DFT results

At the r2SCAN level, europium magnesium hydride (Eu₂Mg₃H₁₀) (space group C2/m) shows a conventional cell volume of 661.2 Å³, a number of atoms in the cell of 60 and a volume per atom of 11.02 Å³.
According to r2SCAN, Ge₄Se₃SnTe₂ (space group I4mm) has a conventional cell volume of 517.9 Å³ and a number of formula units Z of 2.
At the WC level, zirconium cobalt germanide (ZrCo₆Ge₆) (space group P6/mmm) shows a conventional cell volume of 168.5 Å³, a number of formula units Z of 1 and a volume per atom of 12.96 Å³.
At the PBE level, Sm₃Pd₂Sn₃ intermetallic (space group Cmcm) shows a conventional cell volume of 793.9 Å³ and a number of formula units Z of 4.